Simulation summary

HfTiP in Pnma by r2SCAN+DMFT at 600 K with a fixed double counting → magnetic ions' share of the states at the poorer edge of the gap by DMFT, taken as 0 if there is no gap or a wide band sets it 0.00 %, electronic heat capacity coefficient by DMFT 6.72 mJ/(mol K²)
MgCo2P2 in I4/mmm, double counting: fixed, bands: pbesol, kelvin: 600 by PBEsol+DMFT at 600 K with a fixed double counting → magnetic ions' share of the states at the poorer edge of the gap by DMFT, taken as 0 if there is no gap or a wide band sets it 0.00 %, electronic heat capacity coefficient by DMFT 7.5 mJ/(mol K²)
orthorhombic V$_{4}$C$_{3}$ in Cmmm, #65 by PBEsol+DMFT at 600 K with a fixed double counting → magnetic ions' share of the states at the poorer edge of the gap by DMFT, taken as 0 if there is no gap or a wide band sets it 0.00 %, electronic heat capacity coefficient by DMFT 13.65 mJ/(mol K²)
tetragonal NbNi$_{4}$As$_{2}$ in P4$_{2}$/mnm, #136 by PBEsol+DMFT at 600 K with a fixed double counting → magnetic ions' share of the states at the poorer edge of the gap by DMFT, taken as 0 if there is no gap or a wide band sets it 0.00 %, electronic heat capacity coefficient by DMFT 17.5 mJ/(mol K²)
tetragonal Fe$_{6}$AlGe in P4/mmm, #123 by PBEsol+DMFT at 600 K with a fixed double counting → magnetic ions' share of the states at the poorer edge of the gap by DMFT, taken as 0 if there is no gap or a wide band sets it 0.00 %, electronic heat capacity coefficient by DMFT 251.2 mJ/(mol K²)